{"compound": "Li2TiS3", "space_group": "C2/m", "method": "DFT-r2SCAN", "unit-cell volume [Å³]": 394.1, "number of formula units Z": 4}